r2SCAN+rVV10 run on P63/mmc Re(10-11)/Pnma NiSi(001) junction, fit 2 finished: ideal work of separation = 4.85 J/m², shortest distance across the interface = 2.41 angstrom, contact potential difference = 0.546 eV